Calculated properties

- Ti₂La₂Na₂GeO₁₀ (space group I4/mmm): DFT-r2SCAN compression modulus 135 GPa
- alpha-ThC2 (space group C2/c): DFT-r2SCAN compression modulus 124 GPa
- RbZnP (space group P4/nmm): optPBE-vdW compression modulus 26 GPa
- CuCo₂MnN (space group P4/mmm): DFT-PBEsol compression modulus 206 GPa
- ZnCu₂Ba₃ (space group P4/mmm): DFT-r2SCAN compression modulus 25 GPa
- Al₄RhIr (space group C2/m): MACE-MPA-0 (machine-learned potential) compression modulus 175 GPa
- Sn₂RhRu₃Fe₂ (space group Amm2): DFT-r2SCAN compression modulus 182 GPa
- Sn₂NaCsSb₂ (space group R3̄m): r²SCAN+rVV10 compression modulus 26 GPa
- CsCl-type cesium iodide (space group Pm3̄m): DFT-PBEsol compression modulus 13 GPa [experiment: bulk modulus = 12.9 GPa (CsCl structure, 298 K, from single-crystal elastic constants)]
- T′-lanthanum cuprate: DFT-r2SCAN compression modulus 139 GPa [experiment: La2CuO4 (Cmce): bulk modulus = 113 GPa (single crystal, 297 K, from measured elastic stiffnesses, parallelepiped resonance)]
- La5Pt2As (space group I4/mcm): DFT-r2SCAN compression modulus 57 GPa
- PtNi (space group R3̄m): DFT-r2SCAN compression modulus 222 GPa
- silver metasilicate (space group P2₁2₁2₁): DFT-PBEsol compression modulus 99 GPa
- Nd2MgSb4 (space group P-4m2): r²SCAN+rVV10 compression modulus 58 GPa
- NaLaLiInCl6 (space group R3): DFT-PBEsol compression modulus 20 GPa
- InRuZr₂ (space group P4/mmm): DFT-PBEsol compression modulus 127 GPa